Within r²SCAN, Ga3 Hf1 Ir2 Ni1 Zr2 (space group Amm2, No. 38) is found to have a worst-axis ρ_0λ of 113 ×10⁻¹⁶ Ω m².
ordered Hg0.25Zn0.75S (space group P-43m, No. 215) was studied in DD-r²SCANH with spin-orbit coupling, where its difference between the lowest direct and fundamental band gaps (E_dir − E_g) in DD-r2SCANH equals 0.00 eV.